Simulation summary

With r²SCAN+rVV10, we obtain for monoclinic C<sub>7</sub>H<sub>5</sub>Br<sub>2</sub>NS (space group P2<sub>1</sub>/c, monoclinic) an electron effective mass m* of 3.00 m_0.
Calculations on Na2LiBiMg2O6 (space group C2/m) with hybrid DFT (HSE06) yield a theoretical E<sub>g</sub> of 3.66 eV.
Calculations on tetragonal W<sub>2</sub>CoNi (space group I4/mmm, tetragonal) with DFT (PBEsol) yield a V/N of 12.9 A^3/atom.
With DFT (r2SCAN), we obtain for a (100)-oriented surface of tetragonal LaPtPdAl<sub>2</sub> (space group P4/nmm, tetragonal) (film 4.4 angstroms in thickness) a surface energy σ of 1.26 J/m^2.